Q: What does GGA-PBEsol give for Cs$_{3}$Cu$_{2}$I (space group P4/mmm)?
A: The cell volume (6 atoms) is 241.5 Å³ and the volume per atom is 40.24 Å³.

Task: estimate the r²SCAN result for SnInO4 (space group I-4m2).
Answer: cell volume (12 atoms) 172.8 Å³ and volume per atom 14.40 Å³

Task: estimate the rigid-ion Morse (force field) result for BaCaSn$_{2}$O$_{6}$ (space group Imm2).
Answer: cell volume 267.2 Å³, number of atoms in the cell 20 and volume per atom 13.36 Å³

Task: estimate the PET-OMat-S (machine-learned potential) result for ScPt$_{2}$Ag (space group P4/mmm).
Answer: cell volume (4 atoms) 66.70 Å³

Q: What does BEEF-vdW give for NbCoCu$_{4}$ (space group F$\bar{4}$3m)?
A: The cell volume is 309.1 Å³ and the number of atoms in the cell is 24.

Task: estimate the GGA-PBEsol result for HfZrN$_{2}$ (space group P4/mmm).
Answer: cell volume (4 atoms) 46.40 Å³ and volume per atom 11.60 Å³

Q: What does PET-MAD-S 1.6 (machine-learned potential) give for Ba2MgSb2 (space group Cmc21)?
A: The cell volume is 771.6 Å³ and the number of atoms in the cell is 20.

Q: What does rVV10 give for C$_{4}$H$_{5}$BrClN$_{3}$ (space group P$\bar{1}$)?
A: The cell volume is 330.4 Å³ and the number of atoms in the cell is 28.

Q: What does PET-OMat-S (machine-learned potential) give for Ge$_{3}$Si (space group R3m)?
A: The cell volume (hexagonal axes) is 274.6 Å³ and the number of formula units Z is 3.

Task: estimate the CHGNet 0.3.0 (machine-learned potential) result for IrAl2 (space group Fm-3m).
Answer: cell volume (Z = 4) 207.0 Å³ and volume per atom 17.25 Å³

Task: estimate the GGA-PBE result for MnSn (space group P63/mmc).
Answer: cell volume 80.48 Å³, number of atoms in the cell 4 and volume per atom 20.12 Å³

Task: estimate the r²SCAN result for SrCuN (space group Pnma).
Answer: cell volume 638.6 Å³ and number of atoms in the cell 36

Q: What does GGA-PBEsol give for CdAs$_{2}$ (space group I4$_{1}$22)?
A: The cell volume (Z = 4) is 294.8 Å³.

Task: estimate the MACE-MPA-0+D3(BJ) (machine-learned potential) result for Ga$_{2}$PSb (space group R3m).
Answer: cell volume (hexagonal axes) 580.9 Å³ and number of formula units Z 6

Task: estimate the r²SCAN result for LiBe4P3 (space group R-3m).
Answer: cell volume (hexagonal axes, 24 atoms) 320.2 Å³ and volume per atom 13.34 Å³

Q: What does GGA-PBEsol give for GaAl$_{6}$SbAs$_{6}$ (space group Cm)?
A: The cell volume (28 atoms) is 664.6 Å³ and the volume per atom is 23.74 Å³.